Simulation summary

With r²SCAN+U, we obtain for Rb3CoCl5 (I4/mcm) (remark: the magnetic order is undecided) a highest magnetic moment on any atom of 2.58 Bohr magnetons, a spontaneous magnetization of 0.13 T and a min(E$_{non}$-FM) − E$_{FM}$ of 0.0 meV per magnetic atom.